{"compound": "NiPtFe3Co", "space_group": "Pm", "method": "GGA-PBEsol", "unit-cell volume [Å³]": 70.78, "number of formula units Z": 1, "volume per atom [Å³]": 11.80}
{"compound": "B3AlSb3As", "space_group": "Pmm2", "method": "optPBE-vdW", "conventional cell volume (Z = 1) [Å³]": 160.6}
{"compound": "MoGaGe", "space_group": "P3212", "method": "r²SCAN", "volume of the unit cell (9 atoms) [Å³]": 135.2, "volume per atom [Å³]": 15.02}
{"compound": "MgSnO2", "space_group": "P4mm", "method": "LDA", "cell volume [Å³]": 66.05, "number of atoms in the cell": 4}
{"compound": "ZnCdMg2S4", "space_group": "I-42m", "method": "r²SCAN+rVV10", "volume of the unit cell [Å³]": 355.8, "number of formula units Z": 2}
{"compound": "SnBr2", "space_group": "P-3m1", "method": "LDA", "volume of the conventional unit cell [Å³]": 94.40, "number of atoms in the cell": 3, "volume per atom [Å³]": 31.47}
{"compound": "HfCa2O4", "space_group": "P2_1/c", "method": "r²SCAN+rVV10", "volume of the conventional unit cell [Å³]": 193.1, "number of formula units Z": 2}
{"compound": "KO", "space_group": "P6_3/mmc", "method": "GGA-PBEsol", "cell volume V (8 atoms) [Å³]": 141.4}